{"compound": "AlAs₃Ga₂", "space_group": "I-4m2, #119", "method": "PET-OMAD-S (machine-learned potential)", "cell volume [Å³]": 273.5, "number of atoms in the cell": 12}
{"compound": "CsAgNpS3", "space_group": "Cmcm", "method": "r2SCAN+rVV10", "cell volume [Å³]": 649.0, "number of formula units Z": 4}
{"compound": "N₄Nb₃Ta", "space_group": "P-6m2, #187", "method": "SevenNet-0 (machine-learned potential)", "conventional cell volume [Å³]": 87.10, "number of formula units Z": 1}
{"compound": "Mo11Fe2Ni13", "space_group": "R-3m", "method": "DFT-PBE", "unit cell volume (hexagonal axes, 78 atoms) [Å³]": 999.2}
{"compound": "F₆MgZn₂", "space_group": "P-31m, #162", "method": "PBEsol+D3(BJ)", "unit cell volume (9 atoms) [Å³]": 99.02}
{"compound": "HfTi3N2", "space_group": "Amm2", "method": "DFT-PBEsol", "volume of the conventional unit cell [Å³]": 153.6, "number of atoms in the cell": 12}
{"compound": "S₃Sc₈Te", "space_group": "I4mm, #107", "method": "DFT (r2SCAN)", "cell volume (24 atoms) [Å³]": 524.9, "volume per atom [Å³]": 21.87}
{"compound": "MoO₆W", "space_group": "R3m, #160", "method": "DFT-PBEsol", "unit cell volume (hexagonal axes) [Å³]": 335.6, "number of atoms in the cell": 24}
{"compound": "Pt₂SSe₅V", "space_group": "P3m1, #156", "method": "BEEF-vdW", "remark": "doubtful: it relaxed to a cell whose proportions differ from the given one's by over 8%", "volume of the conventional unit cell (9 atoms) [Å³]": 202.5, "volume per atom [Å³]": 22.50}
{"compound": "Ga₃Ru₂Ti₃", "space_group": "P-62m, #189", "method": "DFT (r2SCAN)", "unit-cell volume (8 atoms) [Å³]": 124.6, "volume per atom [Å³]": 15.58}
{"compound": "Li₄MgP₂", "space_group": "R-3m, #166", "method": "DFT (r2SCAN)", "unit cell volume (hexagonal axes, 21 atoms) [Å³]": 312.9}
{"compound": "NbSr", "space_group": "P2₁/c, #14", "method": "DFT (r2SCAN)", "unit cell volume (64 atoms) [Å³]": 2298}